First-principles data

DFT (r2SCAN) run on Ni6Sr3As4P2 in Immm, No. 71 finished: arsenic electric field gradient (Vzz) = 7.78 ×10²¹ V/m², As-site field-gradient asymmetry parameter = 0.10, magnitude of CQ(As) = 58.5 MHz, highest-frequency As NQR line = 29.3 MHz, phosphorus electric field gradient (Vzz) = 5.05 ×10²¹ V/m², P-site field-gradient asymmetry parameter = 0.23
HSE06 + SOC run on ZnCdSeS in P3m1, No. 156, CB electrons finished: Seebeck coefficient S at T = 600 K and doping concentration 1e+18 cm⁻³ = -345 uV/K, Seebeck coefficient S at T = 600 K and doping concentration 1e+19 cm⁻³ = -163 uV/K, Seebeck coefficient S at T = 600 K and doping concentration 1e+20 cm⁻³ = -49 uV/K
r2SCAN+U run on TiCaP2O6 in P2_1, No. 4 finished: ρ_calc = 3.17 g cm⁻³, formation energy with respect to competing phases = 75 meV per atom
DFT (LDA) run on Cu2RhTi in P4/mmm, No. 123 finished: atomic volume = 12.5 Å^3/atom